Calculated properties

According to DFT-r2SCAN, Y3Au7Sn3 [P6_3/m, No. 176] has an unscreened Drude ħω_p of 3.68 eV, a lowest principal unscreened plasma frequency of 3.52 eV, a lowest plasmon excitation energy of 12.31 eV, a −Re(ε)/Im(ε) at a wavelength of 633 nm of 0.23, a solar absorptance at zero transmittance of 40 % and a luminous transmittance T_lum for a 10 nm thin film of 24 %.